First-principles data

monoclinic Ba3Al2Sn4 [C2/m] / r2SCAN / volume of the unit cell: 585.0 Å³ / number of formula units Z: 2 / volume per atom: 32.50 Å³
monoclinic BaMnTaN3 [Cc] / r2SCAN / volume of the unit cell: 394.6 Å³ / number of formula units Z: 4
tetragonal YZr2Rh [P4mm] / r2SCAN / volume of the unit cell: 89.38 Å³ / number of atoms in the cell: 4
NbMoCo8Al2 [P3m1] / HSE06 (remark: doubtful) / volume of the unit cell: 156.3 Å³ / number of formula units Z: 1
hexagonal KPbP [P6_3mc] / r2SCAN+rVV10 / volume of the unit cell (Z = 2): 183.7 Å³
YGeS3 [P21/c] / r2SCAN / volume of the unit cell: 446.4 Å³ / number of formula units Z: 4
tetragonal SrMoIr [P4/nmm] / PET-OMAD-S (machine-learned potential) / volume of the unit cell: 140.5 Å³ / number of formula units Z: 2
LaGaGeI [R-3m] / r2SCAN+D4 / volume of the unit cell (hexagonal axes): 721.4 Å³ / number of atoms in the cell: 24
rhombohedral Y2Cu3Zn8Al6 [R-3m] / PBEsol / volume of the unit cell (hexagonal axes, Z = 3): 867.0 Å³ / volume per atom: 15.21 Å³
monoclinic HfO2 / r2SCAN / volume of the unit cell (12 atoms): 136.5 Å³ / volume per atom: 11.38 Å³
AgBi5S8 [C2/m] / r2SCAN / volume of the unit cell: 716.8 Å³ / number of formula units Z: 2
cubic Fe3AlO6 [Ia-3] / r2SCAN+U / volume of the unit cell: 802.4 Å³ / number of atoms in the cell: 80
tetragonal FePtNi [I4mm] / PBEsol / volume of the unit cell (Z = 2): 74.50 Å³
tetragonal Rb2NaNi2F7 [I4/mmm] / r2SCAN+U / volume of the unit cell (Z = 2): 347.3 Å³ / volume per atom: 14.47 Å³
hexagonal SrRhP [P-6m2] / AM05 / volume of the unit cell: 63.10 Å³ / number of formula units Z: 1 / volume per atom: 21.03 Å³
monoclinic GaMo3N5 [P2_1/m] / r2SCAN+rVV10 / volume of the unit cell (72 atoms): 776.2 Å³
monoclinic In2Ga3AlN6 [Cm] / PBEsol / volume of the unit cell (Z = 2): 298.9 Å³ / volume per atom: 12.45 Å³
rhombohedral MgAg4Cd2Sn [R-3m] / MACE-MPA-0 (machine-learned potential) / volume of the unit cell (hexagonal axes, 24 atoms): 475.0 Å³
hexagonal Ti2ZnN [P6_3/mmc] / PBEsol / volume of the unit cell (8 atoms): 102.2 Å³
Sc4As2S3 [P-3m1] / r2SCAN+rVV10 / volume of the unit cell (Z = 1): 189.8 Å³ / volume per atom: 21.09 Å³
monoclinic TiSi3O8 [P2/m] / PBEsol / volume of the unit cell: 102.2 Å³ / number of formula units Z: 1 / volume per atom: 8.514 Å³
monoclinic Ag3InGa2Te6 [C2] / BEEF-vdW / volume of the unit cell (24 atoms): 809.8 Å³
triclinic AgAlGeSeS3 [P1] / HSE06 / volume of the unit cell (7 atoms): 162.2 Å³ / volume per atom: 23.17 Å³
tetragonal SrWMnP2 [I-4m2] / r2SCAN / volume of the unit cell (10 atoms): 191.9 Å³ / volume per atom: 19.19 Å³
hexagonal YAgAl [P-62m] / PBEsol / volume of the unit cell: 186.0 Å³ / number of atoms in the cell: 9
Li3Au3H4F2 [Cm] / SevenNet-l3i5+D3(BJ) (machine-learned potential) / volume of the unit cell: 274.5 Å³ / number of atoms in the cell: 24 / volume per atom: 11.44 Å³
monoclinic Ti5C3O2 [C2/m] / r2SCAN / volume of the unit cell (Z = 4): 398.0 Å³
tetragonal MoPt3Cu2 [P4/mmm] / mBEEF / volume of the unit cell (Z = 1): 81.39 Å³
orthorhombic GeSiO4 [C222_1] / PBEsol / volume of the unit cell: 351.4 Å³ / number of formula units Z: 4
cubic TiH [Fm-3m] / r2SCAN / volume of the unit cell: 72.72 Å³ / number of formula units Z: 4
orthorhombic NaLiAu2Si2 [Imm2] / r2SCAN / volume of the unit cell: 214.9 Å³ / number of formula units Z: 2 / volume per atom: 17.91 Å³
tetragonal ordered Mg0.5Cd0.5Se [P-4m2] / rVV10+SOC / volume of the unit cell: 226.7 Å³ / number of atoms in the cell: 8